CoAuSb6 (C2/m, No. 12) / r²SCAN+rVV10 / Co 3d partial density of states at the Fermi level per eV per Co atom: 0.94 / Au 5d partial density of states at the Fermi level per eV per Au atom: 0.26 / Sb 5s partial density of states at the Fermi level per eV per Sb atom: 0.089 / Sb 5p partial density of states at the Fermi level per eV per Sb atom: 0.38